Computed values

Y₁₂SnSi₄S₂₈ (space group P1) was studied in r2SCAN meta-GGA, where its n-type DOS effective mass equals 3.3 mₑ, its conduction-band effective DOS at 300 K equals 1.5e+20 cm⁻³, its energy offset of the second conduction band from the first equals 0.37 eV, its hole effective mass equals 5.2 mₑ, its DOS effective mass m*_DOS (holes) equals 7.2 mₑ and its valence-band effective DOS at 300 K equals 4.9e+20 cm⁻³. Within r²SCAN+rVV10, cesium copper scandium iodide (Cs₂CuScI₆) (space group Fm3̄m) is found to have a computed band gap E_g of 1.78 eV. Ca₃La₃As₂PS₃ (space group Cm) (constrained to the Ca₃Y₃As₂PS₃ lattice) was studied in HSE06 hybrid DFT, where its computed band gap E_g equals 0.89 eV. Within MS-PBEl, Ca2RuO4 (space group Cmce) (at 16 GPa) is found to have a net spin moment of 0.25 μB/atom.